According to r2SCAN meta-GGA, Ga3AlN4 [Cm] (remark: signs depend on the cell's orientation) has a linear EO (Pockels) coefficient r11 of 0.51 pm/V, a linear EO (Pockels) coefficient r51 of 0.49 pm/V, a linear EO (Pockels) coefficient r21 of -0.40 pm/V, a linear EO (Pockels) coefficient r13 of 0.36 pm/V and a linear EO (Pockels) coefficient r62 of -0.22 pm/V. According to r2SCAN meta-GGA, V6Ca10O25 [P-6] (remark: signs depend on the cell's orientation) has a linear EO (Pockels) coefficient r11 of 1.93 pm/V and a linear EO (Pockels) coefficient r22 of -1.17 pm/V. At the r2SCAN and r2SCAN+rVV10 level, NbTl3Se4 [I-43m] (remark: signs depend on the cell's orientation) shows a linear EO (Pockels) coefficient r41 of -1.21 pm/V. According to r2SCAN meta-GGA, BeGeN2 [Pna21] (remark: signs depend on the cell's orientation) has a linear EO (Pockels) coefficient r33 of 0.63 pm/V, a linear EO (Pockels) coefficient r13 of -0.22 pm/V, a linear EO (Pockels) coefficient r23 of -0.16 pm/V, a linear EO (Pockels) coefficient r42 of -0.03 pm/V and a linear EO (Pockels) coefficient r51 of 0.02 pm/V. According to r2SCAN meta-GGA, SrTiGe2O7 [C2] (remark: signs depend on the cell's orientation) has a linear EO (Pockels) coefficient r63 of 1.30 pm/V and a linear EO (Pockels) coefficient r61 of -0.25 pm/V. At the r2SCAN meta-GGA level, CuBeGaSe3 [Cm] (remark: signs depend on the cell's orientation) shows a linear EO (Pockels) coefficient r33 of -2.04 pm/V, a linear EO (Pockels) coefficient r11 of 2.00 pm/V, a linear EO (Pockels) coefficient r31 of -1.81 pm/V, a linear EO (Pockels) coefficient r53 of -1.80 pm/V, a linear EO (Pockels) coefficient r21 of -1.43 pm/V and a linear EO (Pockels) coefficient r62 of -1.16 pm/V. At the r2SCAN meta-GGA level, Ba2Cu2O5 [Pna21] (remark: signs depend on the cell's orientation) shows a linear EO (Pockels) coefficient r33 of 5.98 pm/V, a linear EO (Pockels) coefficient r23 of 0.37 pm/V, a linear EO (Pockels) coefficient r42 of 0.25 pm/V, a linear EO (Pockels) coefficient r51 of -0.25 pm/V and a linear EO (Pockels) coefficient r13 of 0.10 pm/V. According to r2SCAN and r2SCAN+rVV10, AlInZnSe4 [I-4] (remark: signs depend on the cell's orientation) has a linear EO (Pockels) coefficient r63 of -3.72 pm/V, a linear EO (Pockels) coefficient r41 of -2.85 pm/V, a linear EO (Pockels) coefficient r51 of 0.50 pm/V and a linear EO (Pockels) coefficient r13 of 0.41 pm/V.